As2S5 (arsenic(V) sulfide) (Pccn, orthorhombic) by HSE -> unit cell volume 1021 Å³, number of atoms in the cell 28
Hf5S9Se (P3m1, trigonal) by MACE-MPA-0+D3(BJ) (machine-learned potential) -> unit cell volume 327.1 Å³, number of formula units Z 1, volume per atom 21.80 Å³